According to RPBE, the (001) face of orthorhombic Ce₄Ni₃Ga (space group Pmm2, #25) (slab: large) has an energy of carbon adsorption with the revised Perdew–Burke–Ernzerhof (RPBE) functional of 1.75 eV, an energy of oxygen adsorption with the revised Perdew–Burke–Ernzerhof (RPBE) functional of -2.06 eV and a DFT-RPBE ΔΔE_ads(C − O) of 3.81 eV.